DFT results

GaCd₂AgSe₄ [I4̄2m] | r2SCAN+rVV10 | rms displacement at 298 K (Ag, c) 0.194 Å | rms displacement at 298 K (Ag, perpendicular to c) 0.181 Å | rms displacement at 298 K (Cd, c) 0.150 Å | rms displacement at 298 K (Cd, perpendicular to c) 0.147 Å | rms displacement at 298 K (Ga, c) 0.113 Å | rms displacement at 298 K (Ga, perpendicular to c) 0.118 Å
monoclinic ZnSiO₃ pyroxene | r2SCAN | rms displacement at 298 K (O, a) 0.086 Å | rms displacement at 298 K (O, b) 0.099 Å | rms displacement at 298 K (O, c) 0.082 Å
ordered Sr₀.₅Ca₀.₅Te [P4/mmm] | r2SCAN+rVV10 | rms displacement at 298 K (Sr, c) 0.105 Å | rms displacement at 298 K (Sr, perpendicular to c) 0.103 Å | rms displacement at 298 K (Ca, c) 0.116 Å | rms displacement at 298 K (Ca, perpendicular to c) 0.118 Å | rms displacement at 298 K (Te, c) 0.105 Å | rms displacement at 298 K (Te, perpendicular to c) 0.104 Å
LiSr3OsO6 [R-3c] | r2SCAN | rms displacement at 298 K (Li, c) 0.130 Å | rms displacement at 298 K (Li, perpendicular to c) 0.164 Å | rms displacement at 298 K (Sr, c) 0.076 Å | rms displacement at 298 K (Sr, perpendicular to c) 0.076 Å | rms displacement at 298 K (Os, c) 0.058 Å | rms displacement at 298 K (Os, perpendicular to c) 0.058 Å
ScSr₃P₃ [Pnma] | r2SCAN+rVV10 | rms displacement at 298 K (Sr, a) 0.104 Å | rms displacement at 298 K (Sr, b) 0.101 Å | rms displacement at 298 K (Sr, c) 0.103 Å | rms displacement at 298 K (Sc, a) 0.093 Å | rms displacement at 298 K (Sc, b) 0.089 Å | rms displacement at 298 K (Sc, c) 0.088 Å
Sr₃BaSb₂O [I4mm] | r2SCAN+rVV10 | rms displacement at 298 K (Ba, c) 0.110 Å | rms displacement at 298 K (Ba, perpendicular to c) 0.109 Å | rms displacement at 298 K (Sr, c) 0.108 Å | rms displacement at 298 K (Sr, perpendicular to c) 0.100 Å | rms displacement at 298 K (Sb, c) 0.096 Å | rms displacement at 298 K (Sb, perpendicular to c) 0.098 Å
WAlO₄ [P2₁/c] | r2SCAN+U | rms displacement at 298 K (O, a) 0.065 Å | rms displacement at 298 K (O, b) 0.068 Å | rms displacement at 298 K (O, c) 0.066 Å
Sr2MgBiSb [Cmc21] | r2SCAN+rVV10 | rms displacement at 298 K (Sr, a) 0.111 Å | rms displacement at 298 K (Sr, b) 0.127 Å | rms displacement at 298 K (Sr, c) 0.150 Å | rms displacement at 298 K (Mg, a) 0.106 Å | rms displacement at 298 K (Mg, b) 0.122 Å | rms displacement at 298 K (Mg, c) 0.134 Å
SrP₈N₁₄ [Cmcm] | r2SCAN | rms displacement at 298 K (N, a) 0.074 Å | rms displacement at 298 K (N, b) 0.069 Å | rms displacement at 298 K (N, c) 0.073 Å
MoSn₂Ba₃O₉ [C2/m] | r2SCAN+U | rms displacement at 298 K (Mo, a) 0.050 Å | rms displacement at 298 K (Mo, b) 0.051 Å | rms displacement at 298 K (Mo, c) 0.051 Å | rms displacement at 298 K (O, a) 0.089 Å | rms displacement at 298 K (O, b) 0.088 Å | rms displacement at 298 K (O, c) 0.088 Å
Ca2ZnN2 [I4/mmm] | r2SCAN | rms displacement at 298 K (Ca, c) 0.078 Å | rms displacement at 298 K (Ca, perpendicular to c) 0.080 Å | rms displacement at 298 K (Zn, c) 0.070 Å | rms displacement at 298 K (Zn, perpendicular to c) 0.091 Å | rms displacement at 298 K (N, c) 0.077 Å | rms displacement at 298 K (N, perpendicular to c) 0.089 Å
ordered MgTe₀.₅Se₀.₅ [R3m] | r2SCAN+rVV10 | rms displacement at 298 K (Mg, c) 0.132 Å | rms displacement at 298 K (Mg, perpendicular to c) 0.135 Å | rms displacement at 298 K (Te, c) 0.124 Å | rms displacement at 298 K (Te, perpendicular to c) 0.129 Å | rms displacement at 298 K (Se, c) 0.121 Å | rms displacement at 298 K (Se, perpendicular to c) 0.120 Å
AuCrS4 [P2/m] | r2SCAN | rms displacement at 298 K (S, a) 0.089 Å | rms displacement at 298 K (S, b) 0.078 Å | rms displacement at 298 K (S, c) 0.089 Å
Ga₂Ca₃N₄ [C2/m] | r2SCAN | rms displacement at 298 K (Ca, a) 0.074 Å | rms displacement at 298 K (Ca, b) 0.071 Å | rms displacement at 298 K (Ca, c) 0.075 Å | rms displacement at 298 K (Ga, a) 0.072 Å | rms displacement at 298 K (Ga, b) 0.070 Å | rms displacement at 298 K (Ga, c) 0.069 Å
ordered Ga₀.₂Al₀.₈P [Imm2] | r2SCAN | rms displacement at 298 K (Ga, a) 0.083 Å | rms displacement at 298 K (Ga, b) 0.085 Å | rms displacement at 298 K (Ga, c) 0.084 Å | rms displacement at 298 K (Al, a) 0.083 Å | rms displacement at 298 K (Al, b) 0.084 Å | rms displacement at 298 K (Al, c) 0.084 Å
anatase HfO2 [I41/amd] | r2SCAN | rms displacement at 298 K (Hf, c) 0.059 Å | rms displacement at 298 K (Hf, perpendicular to c) 0.059 Å | rms displacement at 298 K (O, c) 0.071 Å | rms displacement at 298 K (O, perpendicular to c) 0.091 Å